Simulation summary

[r²SCAN+U] TlAgCu2F8 in I422: per-atom electron population of the occupied Tl(6s) states = 0.6, thallium 6s band centre (filled states only, valence band top at zero) = -7.17 eV, per-atom electron population of the occupied Tl(6p) states = 0.5, thallium 6p band centre (filled states only, valence band top at zero) = -5.15 eV, per-atom electron population of the occupied Ag(4d) states = 9.9, silver 4d band centre (filled states only, valence band top at zero) = -0.30 eV
[r²SCAN] Ba5Eu8O21Zn4 in I4/m, No. 87: per-atom electron population of the occupied Ba(5p) states = 5.9, barium 5p band centre (filled states only, valence band top at zero) = -11.54 eV, per-atom electron population of the occupied Eu(5d) states = 1.3, europium 5d band centre (filled states only, valence band top at zero) = -2.93 eV, per-atom electron population of the occupied Eu(4f) states = 6.2, europium 4f band centre (filled states only, valence band top at zero) = -1.08 eV
[r²SCAN] Ba2YbSbO6 in Fm-3m: per-atom electron population of the occupied Ba(5p) states = 5.9, barium 5p band centre (filled states only, valence band top at zero) = -11.00 eV, per-atom electron population of the occupied Yb(5d) states = 1.4, ytterbium 5d band centre (filled states only, valence band top at zero) = -3.08 eV, per-atom electron population of the occupied Yb(4f) states = 13, ytterbium 4f band centre (filled states only, valence band top at zero) = -1.36 eV
[r²SCAN] Ni3Rb2S4 in Fmmm, No. 69: per-atom electron population of the occupied Rb(4p) states = 6.0, rubidium 4p band centre (filled states only, valence band top at zero) = -11.56 eV, per-atom electron population of the occupied Ni(3d) states = 8.7, nickel 3d band centre (filled states only, valence band top at zero) = -1.54 eV, per-atom electron population of the occupied S(3p) states = 4.8, sulfur 3p band centre (filled states only, valence band top at zero) = -3.69 eV
[r²SCAN] Ni2Si3Ti3 in Cmcm, No. 63: per-atom electron population of the occupied Ti(3d) states = 3.0, titanium 3d band centre (filled states only, Fermi level at zero) = -1.83 eV, per-atom electron population of the occupied Ni(3d) states = 8.9, nickel 3d band centre (filled states only, Fermi level at zero) = -2.70 eV, per-atom electron population of the occupied Si(3p) states = 3.2, silicon 3p band centre (filled states only, Fermi level at zero) = -3.77 eV
[r²SCAN] AlNSc2 in P63/mmc, No. 194: per-atom electron population of the occupied Sc(3d) states = 1.7, scandium 3d band centre (filled states only, Fermi level at zero) = -2.32 eV, per-atom electron population of the occupied Al(3p) states = 2.4, aluminum 3p band centre (filled states only, Fermi level at zero) = -2.02 eV, per-atom electron population of the occupied N(2p) states = 4.2, nitrogen 2p band centre (filled states only, Fermi level at zero) = -4.04 eV
[r²SCAN] Y3ScZn in Cmcm: per-atom electron population of the occupied Y(4d) states = 2.3, yttrium 4d band centre (filled states only, Fermi level at zero) = -1.10 eV, per-atom electron population of the occupied Sc(3d) states = 1.7, scandium 3d band centre (filled states only, Fermi level at zero) = -0.85 eV, per-atom electron population of the occupied Zn(3d) states = 9.9, zinc 3d band centre (filled states only, Fermi level at zero) = -7.14 eV
[r²SCAN+rVV10] Ag2Cl4CsLi in I-42m, No. 121: per-atom electron population of the occupied Cs(5p) states = 6.0, cesium 5p band centre (filled states only, valence band top at zero) = -7.01 eV, per-atom electron population of the occupied Ag(4d) states = 9.9, silver 4d band centre (filled states only, valence band top at zero) = -2.26 eV, per-atom electron population of the occupied Cl(3p) states = 5.7, chlorine 3p band centre (filled states only, valence band top at zero) = -2.68 eV
[r²SCAN] In2MgZn in P4/mmm, No. 123: per-atom electron population of the occupied Zn(3d) states = 10, zinc 3d band centre (filled states only, Fermi level at zero) = -7.63 eV, per-atom electron population of the occupied In(5s) states = 1.4, indium 5s band centre (filled states only, Fermi level at zero) = -5.47 eV, per-atom electron population of the occupied In(5p) states = 2.6, indium 5p band centre (filled states only, Fermi level at zero) = -3.45 eV
[r²SCAN] Au2ScZn2 in I4/mmm, No. 139: per-atom electron population of the occupied Sc(3d) states = 1.9, scandium 3d band centre (filled states only, Fermi level at zero) = -2.35 eV, per-atom electron population of the occupied Au(5d) states = 9.7, gold 5d band centre (filled states only, Fermi level at zero) = -5.21 eV, per-atom electron population of the occupied Zn(3d) states = 10, zinc 3d band centre (filled states only, Fermi level at zero) = -7.70 eV
[r²SCAN] IrPdSi2Sr in I-4m2, No. 119: per-atom electron population of the occupied Ir(5d) states = 8.2, iridium 5d band centre (filled states only, Fermi level at zero) = -3.41 eV, per-atom electron population of the occupied Pd(4d) states = 9.3, palladium 4d band centre (filled states only, Fermi level at zero) = -4.33 eV, per-atom electron population of the occupied Si(3p) states = 3.0, silicon 3p band centre (filled states only, Fermi level at zero) = -3.80 eV
[r²SCAN] Cu4Ga3SnY2 in P-4m2, No. 115: per-atom electron population of the occupied Y(4d) states = 2.1, yttrium 4d band centre (filled states only, Fermi level at zero) = -2.30 eV, per-atom electron population of the occupied Cu(3d) states = 9.7, copper 3d band centre (filled states only, Fermi level at zero) = -3.44 eV, per-atom electron population of the occupied Ga(4s) states = 1.2, gallium 4s band centre (filled states only, Fermi level at zero) = -6.69 eV
[r²SCAN+rVV10] Rb2OsO2Cl4 in I4/mmm: per-atom electron population of the occupied Rb(4p) states = 6.0, rubidium 4p band centre (filled states only, valence band top at zero) = -9.31 eV, per-atom electron population of the occupied Os(5d) states = 5.4, osmium 5d band centre (filled states only, valence band top at zero) = -4.30 eV, per-atom electron population of the occupied O(2p) states = 4.6, oxygen 2p band centre (filled states only, valence band top at zero) = -3.24 eV
[r²SCAN] As4HfNiPd3Zr2 in Pm, No. 6: per-atom electron population of the occupied Pd(4d) states = 9.2, palladium 4d band centre (filled states only, Fermi level at zero) = -3.76 eV, per-atom electron population of the occupied As(4s) states = 1.5, arsenic 4s band centre (filled states only, Fermi level at zero) = -12.12 eV, per-atom electron population of the occupied As(4p) states = 3.7, arsenic 4p band centre (filled states only, Fermi level at zero) = -4.19 eV
[r²SCAN+U] LiZn2Mn3O8 in C2/m: per-atom electron population of the occupied Zn(3d) states = 9.9, zinc 3d band centre (filled states only, valence band top at zero) = -5.57 eV, per-atom electron population of the occupied Mn(3d) states = 4.8, manganese 3d band centre (filled states only, valence band top at zero) = -4.61 eV, per-atom electron population of the occupied O(2p) states = 5.1, oxygen 2p band centre (filled states only, valence band top at zero) = -3.93 eV
[r²SCAN] CMg2Rh6 in Fm-3m, No. 225: per-atom electron population of the occupied Rh(4d) states = 8.3, rhodium 4d band centre (filled states only, Fermi level at zero) = -2.58 eV, per-atom electron population of the occupied C(2p) states = 3.1, carbon 2p band centre (filled states only, Fermi level at zero) = -5.93 eV
[r²SCAN+rVV10] CsBi4Te6 in C2/m: per-atom electron population of the occupied Cs(5p) states = 6.0, cesium 5p band centre (filled states only, valence band top at zero) = -8.99 eV, per-atom electron population of the occupied Bi(6s) states = 2.0, bismuth 6s band centre (filled states only, valence band top at zero) = -10.99 eV, per-atom electron population of the occupied Bi(6p) states = 2.7, per-atom electron population of the occupied Te(5s) states = 1.9
[r²SCAN+rVV10] C8H16N2O8S2 in P-1, No. 2: per-atom electron population of the occupied C(2p) states = 2.3, carbon 2p band centre (filled states only, valence band top at zero) = -5.80 eV, per-atom electron population of the occupied H(1s) states = 0.6, hydrogen 1s band centre (filled states only, valence band top at zero) = -6.57 eV, per-atom electron population of the occupied O(2p) states = 4.7, oxygen 2p band centre (filled states only, valence band top at zero) = -3.79 eV
[r²SCAN] Ba3MoO9Yb2 in P-3m1, No. 164: per-atom electron population of the occupied Ba(5p) states = 5.9, barium 5p band centre (filled states only, valence band top at zero) = -11.76 eV, per-atom electron population of the occupied Yb(5d) states = 1.3, ytterbium 5d band centre (filled states only, valence band top at zero) = -3.10 eV, per-atom electron population of the occupied Yb(4f) states = 13, ytterbium 4f band centre (filled states only, valence band top at zero) = -1.37 eV
[r²SCAN+rVV10] C32H37BrO5 in P1: per-atom electron population of the occupied C(2p) states = 2.8, carbon 2p band centre (filled states only, valence band top at zero) = -4.75 eV, per-atom electron population of the occupied H(1s) states = 0.7, hydrogen 1s band centre (filled states only, valence band top at zero) = -5.14 eV, per-atom electron population of the occupied O(2p) states = 4.4, oxygen 2p band centre (filled states only, valence band top at zero) = -3.83 eV
[r²SCAN+rVV10] BaS6UZr in P-31c, No. 163: per-atom electron population of the occupied S(3p) states = 4.6, sulfur 3p band centre (filled states only, valence band top at zero) = -1.67 eV
[r²SCAN+rVV10] NaInPaCl6 in P-31c: per-atom electron population of the occupied Cl(3p) states = 5.4, chlorine 3p band centre (filled states only, valence band top at zero) = -4.12 eV
[r²SCAN] PdPtAu2Sn6 in P21/c: per-atom electron population of the occupied Sn(5s) states = 1.6, tin 5s band centre (filled states only, Fermi level at zero) = -7.08 eV, per-atom electron population of the occupied Sn(5p) states = 2.5, tin 5p band centre (filled states only, Fermi level at zero) = -3.30 eV
[r²SCAN] BaPd4SbAs2 in P4/mmm: per-atom electron population of the occupied Ba(5p) states = 6.0, barium 5p band centre (filled states only, Fermi level at zero) = -13.28 eV, per-atom electron population of the occupied Pd(4d) states = 9.4, palladium 4d band centre (filled states only, Fermi level at zero) = -3.11 eV, per-atom electron population of the occupied Sb(5s) states = 1.6, antimony 5s band centre (filled states only, Fermi level at zero) = -10.19 eV